{"compound": "monoclinic MnSe4TiV", "space_group": "Cm", "method": "r2SCAN+U and PBEsol+U", "electronic dielectric constant": 17.9, "ionic dielectric constant": 15.6, "optical refractive index": 4.23, "birefringence Δn": 1.261, "sub-bandgap reflectance": 0.381, "electronic polarizability volume [Å³ per formula unit]": 29.9}